First-principles data

compound & space group & theory & vibrational free energy at 50 K [meV atom⁻¹] & vibrational free energy at 100 K [meV atom⁻¹] & vibrational free energy at 200 K [meV atom⁻¹] & vibrational free energy at 298 K [meV atom⁻¹] & vibrational free energy at 600 K [meV atom⁻¹] & vibrational free energy at 1000 K [meV atom⁻¹] \\
\hline
nickel trifluoride & R$\bar{3}$ & r2SCAN+U & 62 & 61 & 52 & 36 & -51 & -223 \\